Computed values

formula, space group, theory, result
Cd3O6Sc2, "C2/m, #12", DFT-r2SCAN, unit cell volume (22 atoms) 288.4 Å³
GeSn, "I-4m2, #119", PET-OMAD-S (machine-learned potential), unit cell volume 90.12 Å³; number of formula units Z 2